First-principles data

When Sr2Pt9Al16 (space group Immm) is calculated with r2SCAN, the energy above the hull (EAH) is 0.0 meV atom⁻¹, the cohesive energy (E_coh) is 5.16 eV per atom, the density of states at the Fermi level is 0.32 per eV per atom, the Sommerfeld parameter γ from the bare DOS at EF is 20.2 mJ/(mol K²), the ρ_calc is 8.54 g/cm3 and the heat of formation with spin-orbit effects included is -0.997 eV per atom.
When Al2Ga2MgSr (space group P-3m1) is calculated with r2SCAN, the energy above the hull (EAH) is 81 meV atom⁻¹, the cohesive energy (E_coh) is 3.01 eV per atom, the density of states at the Fermi level is 0.45 per eV per atom, the Sommerfeld parameter γ from the bare DOS at EF is 6.30 mJ/(mol K²) and the ρ_calc is 3.91 g/cm3.
We ran r2SCAN on Pd9Nb2Mg (space group P4/mmm) and found that its energy above the hull (EAH) is 18 meV atom⁻¹, its cohesive energy (E_coh) is 4.77 eV per atom, its density of states at the Fermi level is 0.23 per eV per atom, its Sommerfeld parameter γ from the bare DOS at EF is 6.5 mJ/(mol K²) and its ρ_calc is 10.6 g/cm3.
When AlFe5Zr2B2 (space group Pbam) is calculated with r2SCAN, the energy above the hull (EAH) is 180 meV atom⁻¹, the cohesive energy (E_coh) is 5.34 eV per atom, the density of states at the Fermi level is 0.50 per eV per atom, the Sommerfeld parameter γ from the bare DOS at EF is 11.8 mJ/(mol K²) and the ρ_calc is 7.02 g/cm3.